Computed values

Task: estimate the Boltzmann equation in r2SCAN result for ScIn3S6 (I41/amd) (temperature: 300).
Answer: mean fractional phonon linewidth at T = 300 K from r²SCAN Boltzmann transport calculations 2.70 % and proportion of κ_L due to wave-like phonon tunnelling at 300 K (Boltzmann equation, r2SCAN) 13.00 %